Simulation summary

r2SCAN gives Ag1 Cu4 La2 Sn3 (space group P$\bar{4}$m2, #115) a real part of the relative permittivity at 633 nm of 0.38 and an optical dielectric constant (imaginary part, 633 nm) of 16.
r2SCAN predicts that Hf2CoGe2 (space group C2/m) has a real part of the relative permittivity at 633 nm of 4.9 and an optical dielectric constant (imaginary part, 633 nm) of 21.
r2SCAN gives Al1 In4 Mg3 Sr2 (space group P$\bar{4}$m2, #115) a real part of the relative permittivity at 633 nm of 3.3 and an optical dielectric constant (imaginary part, 633 nm) of 21.
r2SCAN predicts that La1 Mg1 Rh2 (space group P4/mmm, #123) has a real part of the relative permittivity at 633 nm of 5.7 and an optical dielectric constant (imaginary part, 633 nm) of 27.
r2SCAN gives Ga4 Ni3 Y1 (space group P4/mmm, #123) a real part of the relative permittivity at 633 nm of -6.5 and an optical dielectric constant (imaginary part, 633 nm) of 15.